DFT results

compound	space group	functional	calculated whole band gap of the insulating spin [eV]
Ba<sub>2</sub>CeFeO<sub>6</sub>	No. 225	r2SCAN+U	2.59